Sr5Ga3TiTa3O18 (space group P3) | r2SCAN meta-GGA | total spin moment: 0.00 μB per formula unit
Cu2InS3 (space group Cc) | r2SCAN meta-GGA | net magnetic moment per formula unit: 0.00 μB
LaMnAs (space group P4/nmm) | LDA (VWN) (remark: another spin order may be lower) | magnetic moment: 1.17 μB per formula unit
Sc4Mg3Zn (space group P4/mmm) | r2SCAN meta-GGA | total magnetic moment: 0.00 μB per formula unit